Computed values

CaPdF4 (space group I4/mcm), conduction-band electrons by r2SCAN with spin–orbit coupling (remark: The undoped crystal's own electrons and holes change the coefficient by 10 μV/K or more up to 10¹⁸ per cm³ at 900 K, and the second set's often at heavier doping and lower temperature too. Those values hang on the gap, and on giving electrons and holes the same relaxation time. r2SCAN usually makes a gap too narrow. HSE06 gives these bands a gap of 3.42 eV) => Seebeck coefficient at 600 K and a carrier concentration of 1e+18 cm⁻³ -762 uV/K, Seebeck coefficient at 600 K and a carrier concentration of 1e+19 cm⁻³ -563 uV/K, Seebeck coefficient at 600 K and a carrier concentration of 1e+20 cm⁻³ -366 uV/K, Seebeck coefficient at 600 K and a carrier concentration of 1e+21 cm⁻³ -179 uV/K
Sr2LaSbO6 (space group P21/c), holes by HSE06 with spin–orbit coupling => Seebeck coefficient at 600 K and a carrier concentration of 1e+18 cm⁻³ 790 uV/K, Seebeck coefficient at 600 K and a carrier concentration of 1e+19 cm⁻³ 591 uV/K, Seebeck coefficient at 600 K and a carrier concentration of 1e+20 cm⁻³ 393 uV/K, Seebeck coefficient at 600 K and a carrier concentration of 1e+21 cm⁻³ 200 uV/K
sillimanite (Al2SiO5) (space group Pnma), electrons by HSE06 with spin–orbit coupling => Seebeck coefficient at 600 K and a carrier concentration of 1e+18 cm⁻³ -473 uV/K, Seebeck coefficient at 600 K and a carrier concentration of 1e+19 cm⁻³ -278 uV/K, Seebeck coefficient at 600 K and a carrier concentration of 1e+20 cm⁻³ -110 uV/K
Ba3Sb2P (space group P-62m), electrons by r2SCAN with spin–orbit coupling (remark: The undoped crystal's own electrons and holes change the coefficient by 10 μV/K or more up to 10¹⁸ per cm³ at 600 K and up to 10¹⁹ at 900 K, and the second set's often at heavier doping and lower temperature too. Those values hang on the gap, and on giving electrons and holes the same relaxation time. r2SCAN usually makes a gap too narrow. HSE06 gives these bands a gap of 0.62 eV) => Seebeck coefficient at 600 K and a carrier concentration of 1e+18 cm⁻³ -406 uV/K, Seebeck coefficient at 600 K and a carrier concentration of 1e+19 cm⁻³ -371 uV/K, Seebeck coefficient at 600 K and a carrier concentration of 1e+20 cm⁻³ -197 uV/K, Seebeck coefficient at 600 K and a carrier concentration of 1e+21 cm⁻³ -48 uV/K
Na2AgAs (space group Cmcm), p-type carriers by HSE06 with spin–orbit coupling => Seebeck coefficient at 600 K and a carrier concentration of 1e+18 cm⁻³ 637 uV/K, Seebeck coefficient at 600 K and a carrier concentration of 1e+19 cm⁻³ 441 uV/K, Seebeck coefficient at 600 K and a carrier concentration of 1e+20 cm⁻³ 257 uV/K, Seebeck coefficient at 600 K and a carrier concentration of 1e+21 cm⁻³ 109 uV/K
Pt(SO4)2 (space group C2/m), electrons by HSE06 with spin–orbit coupling => Seebeck coefficient at 600 K and a carrier concentration of 1e+18 cm⁻³ -736 uV/K, Seebeck coefficient at 600 K and a carrier concentration of 1e+19 cm⁻³ -538 uV/K, Seebeck coefficient at 600 K and a carrier concentration of 1e+20 cm⁻³ -341 uV/K, Seebeck coefficient at 600 K and a carrier concentration of 1e+21 cm⁻³ -155 uV/K
ThOSe (space group P4/nmm), conduction-band electrons by HSE06 with spin–orbit coupling => Seebeck coefficient at 600 K and a carrier concentration of 1e+18 cm⁻³ -482 uV/K, Seebeck coefficient at 600 K and a carrier concentration of 1e+19 cm⁻³ -287 uV/K, Seebeck coefficient at 600 K and a carrier concentration of 1e+20 cm⁻³ -115 uV/K
TiRuGe (space group Ima2), conduction-band electrons by r2SCAN with spin–orbit coupling (remark: The undoped crystal's own electrons and holes change the coefficient by 10 μV/K or more up to 10²¹ per cm³ at 300 K, up to 10²¹ at 600 K and up to 10²¹ at 900 K, and the second set's often at heavier doping and lower temperature too. Those values, of which some even have their sign reversed, hang on the overlap, and on giving electrons and holes the same relaxation time. HSE06 gives these bands no gap) => Seebeck coefficient at 600 K and a carrier concentration of 1e+18 cm⁻³ -3 uV/K, Seebeck coefficient at 600 K and a carrier concentration of 1e+19 cm⁻³ -3 uV/K, Seebeck coefficient at 600 K and a carrier concentration of 1e+20 cm⁻³ -3 uV/K, Seebeck coefficient at 600 K and a carrier concentration of 1e+21 cm⁻³ -6 uV/K